Simulation summary

r2SCAN with HSE06 band edges gives interstitial copper in tetragonal Rb3PdH5 in P4/mbm (under the most favorable growth conditions for the defect) a formation energy at the VBM for charge state +3 of -1.82 eV, a formation energy at the VBM for charge state +2 of -1.51 eV, a formation energy at the VBM for charge state +1 of -1.01 eV, a formation energy at the VBM for charge state 0 of 1.79 eV and a formation energy at the VBM for charge state -1 of 5.28 eV.
r2SCAN with HSE06 band edges predicts that a sodium vacancy defect in burpalite (Na2CaZrSi2O7F2) (4e site, x = 0.11, y = 0.07, z = 0.12, in the growth limit that most favours the defect) (remark: further charges may be stable) has a formation energy at the VBM for charge state 0 of 2.13 eV and a formation energy at the VBM for charge state -1 of 4.14 eV.
r2SCAN with HSE06 band edges predicts that chlorine replacing selenium in pyrite-type MgSe2 (under the most favorable growth conditions for the defect) (remark: further charges may be stable) has a formation energy at the VBM for charge state 0 of 1.14 eV and a formation energy at the VBM for charge state -1 of 2.52 eV.
r2SCAN with HSE06 band edges gives oxygen replacing carbon in 4H-silicon carbide (2b position, (x, y, z) = (1/3, 2/3, 0.44), growth chemical potentials giving the defect its lowest E_form) (remark: further charges may be stable) a formation energy at the VBM for charge state +2 of -0.58 eV, a formation energy at the VBM for charge state +1 of 1.58 eV and a formation energy at the VBM for charge state 0 of 4.23 eV.
r2SCAN+rVV10 with HSE06 band edges predicts that a thulium-on-zinc antisite in orthorhombic CsTmZnTe3 in Cmcm (under the most favorable growth conditions for the defect) (remark: further charges may be stable) has a formation energy at the VBM for charge state +1 of 0.18 eV and a formation energy at the VBM for charge state -1 of 4.06 eV.
r2SCAN with HSE06 band edges gives lithium replacing zinc in cubic Cd3ZnS4 in P-43m (under the most favorable growth conditions for the defect) a formation energy at the VBM for charge state +1 of 1.03 eV, a formation energy at the VBM for charge state 0 of 1.24 eV and a formation energy at the VBM for charge state -1 of 1.49 eV.
r2SCAN with HSE06 band edges predicts that interstitial hydrogen in orthorhombic BiInO3 (bismuth indate) in Pna21 (under the most favorable growth conditions for the defect) has a formation energy at the VBM for charge state +1 of -1.32 eV and a formation energy at the VBM for charge state -1 of 4.78 eV.
r2SCAN with HSE06 band edges gives Al on Ca's site in Ca3Al2N4 in C2/c (site 4e at 0 0.1 0.25, in the growth that favours it most) a formation energy at the VBM for charge state +1 of 0.00 eV, a formation energy at the VBM for charge state 0 of 2.87 eV and a formation energy at the VBM for charge state -1 of 6.19 eV.
r2SCAN with HSE06 band edges predicts that F on O's site in scheelite-type BaMoO4 in I41/a (in the growth that favours it most) has a formation energy at the VBM for charge state +1 of -2.41 eV, a formation energy at the VBM for charge state 0 of 1.58 eV and a formation energy at the VBM for charge state -1 of 6.69 eV.
r2SCAN with HSE06 band edges gives arsenic replacing sulfur in enargite-type copper thiophosphate (4b (0.24 0.67 0.62), allowed μ_i giving the lowest defect E_form) a formation energy at the VBM for charge state 0 of 1.55 eV and a formation energy at the VBM for charge state -1 of 1.88 eV.
r2SCAN+rVV10 with HSE06 band edges predicts that Tb on Sr's site in SrSbS2F in P-1 (site 2i at 0.23 0.48 0.11, in the growth that favours it most) (remark: further charges may be stable) has a formation energy at the VBM for charge state +1 of -1.64 eV.
r2SCAN+rVV10 with HSE06 band edges predicts that N on Se's site in Al2Se3 in Cc (site 4a at 0.16 0.08 0.38, in the growth that favours it most) (remark: further charges may be stable) has a formation energy at the VBM for charge state 0 of 1.91 eV and a formation energy at the VBM for charge state -1 of 2.54 eV.
r2SCAN with HSE06 band edges predicts that a scandium vacancy defect in triclinic Au3ScO6 in P-1 (equilibrated with the crystal's decomposition phases) has a formation energy at the VBM for charge state -3 of 7.92 eV.
r2SCAN with HSE06 band edges predicts that interstitial sulfur in orthorhombic RbLiHfS3 in Cmcm (under the most favorable growth conditions for the defect) has a formation energy at the VBM for charge state +2 of 0.44 eV, a formation energy at the VBM for charge state +1 of 0.49 eV, a formation energy at the VBM for charge state -1 of 3.94 eV and a formation energy at the VBM for charge state -2 of 6.38 eV.
r2SCAN with HSE06 band edges predicts that an antimony-on-silver antisite in alpha-silver antimony sulfide in C2/c (4e site, x = 0, y = 0.49, z = 0.25, in the growth limit that most favours the defect) has a formation energy at the VBM for charge state +2 of -0.84 eV, a formation energy at the VBM for charge state +1 of 0.36 eV, a formation energy at the VBM for charge state 0 of 1.32 eV, a formation energy at the VBM for charge state -1 of 2.96 eV and a formation energy at the VBM for charge state -2 of 4.61 eV.
r2SCAN+rVV10 with HSE06 band edges gives a potassium vacancy defect in rhombohedral KBiS2 (potassium bismuth sulfide) in R-3m (under the most favorable growth conditions for the defect) a formation energy at the VBM for charge state +3 of -1.39 eV and a formation energy at the VBM for charge state -1 of 1.38 eV.